{"compound": "Al4Ga4TeSe3S4", "space_group": "P3m1, no. 156", "method": "PET-OMat-S+D3(BJ) (machine-learned potential)", "conventional cell volume (16 atoms) [Å³]": 376.0}
{"compound": "PtKRbTe2", "space_group": "Imm2, no. 44", "method": "r²SCAN", "volume of the conventional unit cell (10 atoms) [Å³]": 341.3}
{"compound": "RbNbO(SO4)2", "space_group": "Pnma", "method": "r²SCAN", "conventional cell volume [Å³]": 787.8, "number of formula units Z": 4}
{"compound": "Sc2MgS4", "space_group": "R-3m, no. 166", "method": "r²SCAN+rVV10", "unit cell volume (hexagonal axes, Z = 3) [Å³]": 496.6}
{"compound": "K4TlCe3Se8", "space_group": "R-3m", "method": "r²SCAN+rVV10", "unit cell volume (hexagonal axes, Z = 3) [Å³]": 1466, "volume per atom [Å³]": 30.54}
{"compound": "Nb3TaAs6P2", "space_group": "Cm, no. 8", "method": "MACE-MPA-0 (machine-learned potential)", "volume of the unit cell [Å³]": 422.9, "number of atoms in the cell": 24}
{"compound": "Mg4GeSiO8", "space_group": "P3m1", "method": "GGA-PBE", "cell volume [Å³]": 157.5, "number of formula units Z": 1, "volume per atom [Å³]": 11.25}
{"compound": "Al6Os3Ti2Hf", "space_group": "Imm2, no. 44", "method": "GGA-PBEsol", "cell volume [Å³]": 352.5, "number of formula units Z": 2, "volume per atom [Å³]": 14.69}